According to PBEsol, rhombohedral Ga₂Al₅As₂Sb₅ (space group R3m, #160) has a cell volume (hexagonal axes, Z = 3) of 1140 Å³ and a volume per atom of 27.14 Å³. According to r²SCAN, triclinic NaGaCl₃Br (space group P1, #1) has a unit cell volume of 177.9 Å³ and a number of formula units Z of 1. According to PBEsol, Ge2As2O (space group Cmc21) has a volume of the unit cell (Z = 4) of 419.4 Å³ and a volume per atom of 20.97 Å³. At the PET-OMAD-S+D3(BJ) (machine-learned potential) level, KRbY2Cd2As4 (space group Cm) shows a unit-cell volume (20 atoms) of 503.3 Å³ and a volume per atom of 25.16 Å³. At the SevenNet-0+D3(BJ) (machine-learned potential) level, C4H6I2N2Zn (space group Cmcm) shows a unit-cell volume (60 atoms) of 959.2 Å³. At the PET-OMat-S+D3(BJ) (machine-learned potential) level, monoclinic SbSe₂ (space group C2/m, #12) shows a cell volume V (Z = 4) of 327.2 Å³ and a volume per atom of 27.27 Å³. According to r²SCAN, orthorhombic BaCaGa₂ (space group Cmcm, #63) has a unit-cell volume of 554.9 Å³, a number of atoms in the cell of 16 and a volume per atom of 34.68 Å³. According to PBEsol, tetragonal Mg₂Zn₃O₅ (space group I4̄m2, #119) has a conventional cell volume of 237.3 Å³, a number of formula units Z of 2 and a volume per atom of 11.87 Å³. At the r²SCAN level, SrLa2RhO6 (space group P21/c) shows a volume of the unit cell of 290.0 Å³, a number of formula units Z of 2 and a volume per atom of 14.50 Å³. According to PBEsol, CaZr2Ir2 (space group I4/mmm) has a volume of the conventional unit cell (Z = 2) of 219.2 Å³ and a volume per atom of 21.92 Å³. According to r2SCAN+D3(BJ), cubic Al₄As₃P (space group P4̄3m, #215) has a unit cell volume of 175.6 Å³, a number of formula units Z of 1 and a volume per atom of 21.95 Å³. At the r²SCAN level, tetragonal Li₃TaO₄ (lithium orthotantalate) (space group P4/mmm, #123) shows a cell volume (16 atoms) of 176.5 Å³ and a volume per atom of 11.03 Å³. At the PET-MAD-S 1.6 (machine-learned potential) level, γ-Si3N4 (space group Fd-3m) shows a volume of the unit cell of 461.4 Å³, a number of atoms in the cell of 56 and a volume per atom of 8.239 Å³. According to PBE, tetragonal La₂Ir (space group I4/mcm, #140) has a volume of the conventional unit cell of 339.6 Å³ and a number of formula units Z of 4. At the r2SCAN+rVV10 level, Sn2SeS (space group P21/c) shows a unit-cell volume (16 atoms) of 414.6 Å³ and a volume per atom of 25.91 Å³. At the r²SCAN level, monoclinic Sc₆GeTe₄S (space group C2/m, #12) shows a unit-cell volume of 566.0 Å³ and a number of formula units Z of 2. According to HSE06, orthorhombic Zn₆SeSTe₄ (space group I222, #23) has a unit cell volume (24 atoms) of 571.5 Å³. At the r2SCAN+SOC level, MgSiSbAs (space group I212121) shows a unit-cell volume (16 atoms) of 425.7 Å³. At the r2SCAN+rVV10 level, trigonal W₁₈MoS₃₅ (space group P3m1, #156) shows a volume of the unit cell (Z = 1) of 968.2 Å³. According to r2SCAN+rVV10, orthorhombic Au₃InBi₂ (space group Cmcm, #63) has a unit cell volume of 580.8 Å³, a number of atoms in the cell of 24 and a volume per atom of 24.20 Å³. At the r²SCAN level, SnSiGe2 (space group Pmm2) shows a cell volume V of 99.64 Å³ and a number of atoms in the cell of 4. According to r²SCAN, cubic MgAg₆Sn (space group Fm3̄m, #225) has a volume of the unit cell (Z = 4) of 580.2 Å³ and a volume per atom of 18.13 Å³. At the PBEsol level, tetragonal Ti₂Pt (space group I4/mmm, #139) shows a cell volume of 92.87 Å³ and a number of formula units Z of 2. At the PET-MAD-S 1.6 (machine-learned potential) level, monoclinic La₂Pd₂Cu (space group C2/m, #12) shows a unit cell volume of 458.0 Å³, a number of formula units Z of 4 and a volume per atom of 22.90 Å³.